With r²SCAN, we obtain for Ir1 Li1 Nd1 O6 Pb1 (space group #4) a density of 8.72 g/cm³ and an energy above competing phases of 18 meV/atom.

With r²SCAN+rVV10, we obtain for Ga1 Na1 S1 Se1 (space group #9) a mean Bader basin volume (Na) of 10.1 Å³, a mean Bader basin volume (Ga) of 13.3 Å³, a mean Bader basin volume (Se) of 37.6 Å³ and a mean Bader basin volume (S) of 33.4 Å³.

Calculations on Mg4 Se1 Te3 (space group #115) with r²SCAN+rVV10 yield a bulk modulus of 41 GPa.

Calculations on Ge1 O4 Sn2 (space group #135) with r²SCAN+rVV10 yield a calculated band gap of 1.7 eV.